Ir2RhHf (space group P4/mmm, tetragonal) by DFT-r2SCAN -> average QTAIM charge of Hf 1.87 e, average QTAIM charge of Rh -0.40 e, average QTAIM charge of Ir -0.73 e
W2Sc5C7 (space group Cmmm, orthorhombic) by DFT-r2SCAN -> average QTAIM charge of Sc 1.68 e, average QTAIM charge of W 0.96 e, average QTAIM charge of C -1.47 e
In2SnGeBr6 (space group P4mm) by r2SCAN+rVV10 -> average QTAIM charge of In 0.77 e, average QTAIM charge of Sn 1.19 e, average QTAIM charge of Ge 0.98 e, average QTAIM charge of Br -0.62 e
YLa2Te3 (space group Immm, orthorhombic) by r2SCAN+rVV10 -> average QTAIM charge of La 1.45 e, average QTAIM charge of Y 1.69 e, average QTAIM charge of Te -1.53 e
NiMg2 (space group I4/mmm, tetragonal) by DFT-r2SCAN -> average QTAIM charge of Mg 1.39 e, average QTAIM charge of Ni -2.79 e
InAu9Ag2 (space group P4/mmm, tetragonal) by DFT-r2SCAN -> average QTAIM charge of Ag 0.29 e, average QTAIM charge of Au -0.17 e, average QTAIM charge of In 0.94 e
ZrZn11Al (space group C2/m) by DFT-r2SCAN -> average QTAIM charge of Zr 1.41 e, average QTAIM charge of Zn -0.23 e, average QTAIM charge of Al 1.11 e
Pr2I6O18 (space group P21/c, monoclinic) by DFT-r2SCAN -> average QTAIM charge of Pr 2.36 e, average QTAIM charge of I 2.72 e, average QTAIM charge of O -1.17 e
K2CaCeF8 (space group I-4m2) by DFT-r2SCAN -> average QTAIM charge of K 0.89 e, average QTAIM charge of Ca 1.72 e, average QTAIM charge of Ce 2.66 e, average QTAIM charge of F -0.77 e
Ir5Rh4Co (space group P4/mmm, tetragonal) by DFT-r2SCAN -> average QTAIM charge of Co 0.47 e, average QTAIM charge of Rh 0.11 e, average QTAIM charge of Ir -0.18 e
ZnAuLaSr (space group F-43m, cubic) by DFT-r2SCAN -> average QTAIM charge of Sr 1.30 e, average QTAIM charge of La 1.35 e, average QTAIM charge of Au -1.66 e, average QTAIM charge of Zn -0.98 e
CaAg6F8 (space group R-3) by DFT-r2SCAN -> average QTAIM charge of Ag 0.72 e, average QTAIM charge of Ca 1.70 e, average QTAIM charge of F -0.75 e
Au2Pd3Mn (space group Cmmm, orthorhombic) by DFT-r2SCAN -> average QTAIM charge of Mn 0.94 e, average QTAIM charge of Pd -0.19 e, average QTAIM charge of Au -0.19 e
IrRhRuV (space group Pmmm, orthorhombic) by DFT-r2SCAN -> average QTAIM charge of V 1.31 e, average QTAIM charge of Ru -0.15 e, average QTAIM charge of Rh -0.40 e, average QTAIM charge of Ir -0.75 e
Gd2RbCsS4 (space group P-6m2, hexagonal) by r2SCAN+rVV10 -> average QTAIM charge of Cs 0.78 e, average QTAIM charge of Rb 0.80 e, average QTAIM charge of Gd 1.94 e, average QTAIM charge of S -1.37 e
Mo5Pt3 (space group Cmmm) by DFT-r2SCAN -> average QTAIM charge of Mo 0.62 e, average QTAIM charge of Pt -1.03 e